Simulation summary

Ni₂CoPd (P4/mmm) | DFT-PBE | unit-cell volume (4 atoms) 48.49 Å³
AgHP₂O₆ (R32) | DFT-PBEsol | unit cell volume (hexagonal axes, Z = 3) 238.2 Å³
Cs₂MnZrTa₂O₆F₆ (C2/m) | r2SCAN+U+rVV10 | volume of the unit cell 602.3 Å³ | number of atoms in the cell 36
Ge₃Si₇ (Cm) | GFN1-xTB (tight binding) | cell volume (20 atoms) 452.8 Å³
C5H11NO5 (Cc) | CHGNet 0.3.0+D3(BJ) (machine-learned potential) | volume of the conventional unit cell 697.8 Å³ | number of formula units Z 4 | volume per atom 7.930 Å³
rock-salt NbC (Fm3̄m) | PET-OMAD-S (machine-learned potential) | unit cell volume 88.24 Å³ | number of atoms in the cell 8 | volume per atom 11.03 Å³
Ba6SeS4 (C2/m) | DFT-PBEsol | unit cell volume 778.6 Å³ | number of atoms in the cell 22
HfNbSb (Pnma) | DFT (r2SCAN) | cell volume 246.7 Å³ | number of atoms in the cell 12
Co₈Pt₃ (C2/m) | PET-OMat-S (machine-learned potential) | cell volume V (22 atoms) 269.8 Å³ | volume per atom 12.27 Å³
Sr₂Ag₂SeTeF₂ (P4mm) | DFT (r2SCAN) | volume of the unit cell 171.6 Å³ | number of formula units Z 1
HoScO2Cl2 (P21/m) | r2SCAN+rVV10 | volume of the conventional unit cell (12 atoms) 195.6 Å³ | volume per atom 16.30 Å³
CuAl₂O₄ (P4₁22) | r2SCAN+U | volume of the unit cell 262.9 Å³ | number of atoms in the cell 28
CaZrGe₂O₇ (C2) | DFT-PBEsol | volume of the unit cell (Z = 2) 296.2 Å³
Nb3AlN2 (P63/mmc) | HISS | unit cell volume (Z = 2) 153.9 Å³
ZrRuRhGa (F4̄3m) | SevenNet-l3i5 (machine-learned potential) | unit cell volume (16 atoms) 253.9 Å³
Na₃In₃Se₂S₄ (C2/m) | DFT-PBEsol | cell volume V (Z = 2) 525.1 Å³